DFT results

[PBEsol] CsSe3 (P-1): unit cell volume = 541.5 Å³, number of atoms in the cell = 16
[r2SCAN] AlMn8W3 (No. 156): unit cell volume = 157.9 Å³, number of formula units Z = 1
[r2SCAN] HfGa2Se2S2 (No. 160): unit cell volume (hexagonal axes) = 518.1 Å³, number of formula units Z = 3
[r2SCAN] ZnRhIrV (No. 44): unit cell volume = 107.8 Å³, number of atoms in the cell = 8, volume per atom = 13.47 Å³
[rVV10] AlTlSSe (No. 6): volume of the conventional unit cell = 219.0 Å³, number of formula units Z = 2, volume per atom = 27.37 Å³
[r2SCAN] tetragonal InAgSe2: volume of the unit cell = 449.3 Å³, number of formula units Z = 4, volume per atom = 28.08 Å³
[HSE06] La2SbO2 (No. 139): cell volume = 229.2 Å³, number of formula units Z = 2
[HSEsol+SOC] Bi2RuFeLa6 (No. 160): unit cell volume (hexagonal axes, 30 atoms) = 890.0 Å³
[SOGGA] Ag2Au2La (No. 139): unit-cell volume (Z = 2) = 209.9 Å³, volume per atom = 20.99 Å³
[HSEsol] NaAg2AsSe4 (No. 82): unit-cell volume (Z = 2) = 425.9 Å³
[r2SCAN] RbLuO2 (P63/mmc): cell volume V (8 atoms) = 130.6 Å³
[PET-MAD-S 1.6 (machine-learned potential)] ScAg2Cd (Fm-3m): unit cell volume = 303.8 Å³, number of atoms in the cell = 16